Computed values

α-Sn by DFT-HSE06 -> DOS within ~0.4 eV of E_F 0.034 states/eV per atom
B3 MgS, (110) surface by r²SCAN+rVV10 -> γ_surf 0.77 J m-2